Computed values

r2SCAN+rVV10 with HSE06 band edges predicts that a hexagonal BN (0001)/BaTe2 (100) heterostructure has a valence offset (film less substrate) of -2.41 eV and a conduction offset (film less substrate) of 2.03 eV.
r2SCAN+rVV10 with HSE06 band edges gives a TlCl (110)/CuAlSe2 (110) heterostructure a valence offset (film less substrate) of -1.52 eV and a conduction offset (film less substrate) of -1.56 eV.
r2SCAN+rVV10 with HSE06 band edges predicts that a WSe2 (0001)/InGaN2 (010) [wurtzite (10-10)] heterostructure has a valence offset (film less substrate) of 0.264 eV and a conduction offset (film less substrate) of 0.0850 eV.
r2SCAN+rVV10 predicts that a CuGaSe2 (110)/InGaP2 (112) [zincblende (110)] heterostructure, coincidence cell 2 (remark: not checked against measurements) has a valence offset (film less substrate) of 0.43 eV and a conduction offset (film less substrate) of -0.38 eV.
r2SCAN+rVV10 with HSE06 band edges predicts that an InSe (0001) [P63/mmc]/RuSi (100) heterostructure has a valence offset (film less substrate) of -0.808 eV and a conduction offset (film less substrate) of -0.382 eV.
r2SCAN+rVV10 with HSE06 band edges predicts that I-42d SiO2(100) on Fd-3m MgSc2S4(100) has a valence offset (film less substrate) of -3.03 eV and a conduction offset (film less substrate) of 2.19 eV.
HSE06 predicts that F-43m AlAs(110) on P-4m2 InGaAs2(112) [zincblende (110)] (remark: not checked against measurements) has a valence offset (film less substrate) of -0.73 eV and a conduction offset (film less substrate) of 0.66 eV.
r2SCAN+rVV10 with HSE06 band edges predicts that a CrN (100)/RbCl (100) heterostructure has a valence offset (film less substrate) of 3.06 eV and a conduction offset (film less substrate) of -1.62 eV.